Computed values

When Ge2IrReS2 [Pm] is calculated with r²SCAN+rVV10, the unit cell volume is 97.14 Å³ and the number of formula units Z is 1.

We ran r²SCAN+rVV10 on CdSnSbP [I2_12_12_1] and found that its volume of the conventional unit cell is 471.8 Å³ and its number of atoms in the cell is 16.

We ran r2SCAN on Ta2W2Co2PbSn [Pmma] and found that its volume of the conventional unit cell is 299.7 Å³ and its number of formula units Z is 2.

When IrPdBi6 [R-3] is calculated with r²SCAN+rVV10, the unit cell volume (hexagonal axes, 24 atoms) is 657.4 Å³.